Crystal  Space group  Functional  Theoretical band gap [eV]
intermetallic MgCu2Ga  Fm-3m  r2SCAN  0.0
TlPF6  Pa-3  an optimally tuned hybrid with spin-orbit coupling  10.0
Mg2SnSe4  Pnma  HSE06  2.4
calcium tungsten molybdenum oxide CaWMoO7  P1  HSE06  3.2
NaHfFeH6  F-43m  r2SCAN  0.0
tin germanide Sn2Ge  Fm-3m  MS2  0.0
Au2BiSn  P-6m2  PBEsol  0.0
GeIBr  R-3m  HSE06+D3  2.8